Calculated properties

1. WMoO6 (P4mm, tetragonal): PBEsol unit-cell volume (8 atoms) 111.5 Å³
2. GaV2O6 (P2_1/c, monoclinic): r2SCAN cell volume (18 atoms) 179.1 Å³
3. Na2SiN2 (C2/m): PBEsol unit cell volume 153.8 Å³, number of atoms in the cell 10, volume per atom 15.38 Å³
4. Si5Ge3 (P-43m, cubic): LDA unit cell volume (8 atoms) 166.1 Å³
5. Zr4Se3S (I4mm, tetragonal): MACE-MPA-0 (machine-learned potential) cell volume 330.6 Å³, number of atoms in the cell 16, volume per atom 20.66 Å³
6. Co3Ir2Pt2 (C2/m, monoclinic): r2SCAN cell volume (Z = 2) 186.8 Å³, volume per atom 13.34 Å³
7. PtPd2NiSi4 (Pm): r2SCAN cell volume V 113.3 Å³, number of atoms in the cell 8, volume per atom 14.17 Å³
8. Mg4Pt4ZnIn3 (P-43m): HSE06 unit-cell volume 247.5 Å³, number of formula units Z 1, volume per atom 20.62 Å³
9. bismuth tungsten oxide (Bi2WO6) (C2/m, monoclinic): r2SCAN unit cell volume (Z = 4) 498.2 Å³, volume per atom 13.84 Å³
10. Ca4ZnAl (P4/mmm): r2SCAN volume of the unit cell (6 atoms) 184.7 Å³
11. Li5SbO5 (C2/m): r²SCAN+rVV10 volume of the conventional unit cell 198.0 Å³, number of formula units Z 2, volume per atom 9.000 Å³
12. RaIrAl4 (Pmma, orthorhombic): r2SCAN unit cell volume (12 atoms) 271.7 Å³
13. PtPd2Ni6 (C2/m, monoclinic): PBEsol unit cell volume (Z = 2) 215.3 Å³, volume per atom 11.96 Å³
14. CrAs2 (C2/m): SevenNet-0 (machine-learned potential) unit cell volume 186.0 Å³, number of formula units Z 4, volume per atom 15.50 Å³
15. KMnSbI6 (P312, trigonal): HSE06 unit cell volume 399.7 Å³, number of formula units Z 1
16. Bi2Sb2SeTe5 (Pm, monoclinic): rev-vdW-DF2 conventional cell volume 328.9 Å³, number of formula units Z 1, volume per atom 32.89 Å³